Simulation summary

K6OSe2 (P-3m1, no. 164) by r2SCAN+rVV10 → volume of the unit cell (9 atoms) 250.7 Å³
C15H30InN3O3S3 (P-1, no. 2) by r2SCAN+D3(BJ) → volume of the unit cell 1077 Å³, number of atoms in the cell 110, volume per atom 9.791 Å³
SnPt3Te8 (C2/m) by MACE-MPA-0 (machine-learned potential) → volume of the unit cell (Z = 2) 654.0 Å³
Zr3Te (P4/mmm, no. 123) by r2SCAN+rVV10 → volume of the unit cell (4 atoms) 100.7 Å³, volume per atom 25.17 Å³
boron nitride (Fmm2, no. 42) by rev-vdW-DF2 → volume of the unit cell 71.58 Å³, number of formula units Z 4
LiAu2Ge (Fm-3m) by r²SCAN → volume of the unit cell 261.6 Å³, number of atoms in the cell 16
Ba2PbF6 (Immm, no. 71) by SevenNet-0 (machine-learned potential) → volume of the unit cell (18 atoms) 353.8 Å³
Sc15Zr21B4C36 (P4mm, no. 99) by r²SCAN → volume of the unit cell 981.2 Å³, number of formula units Z 1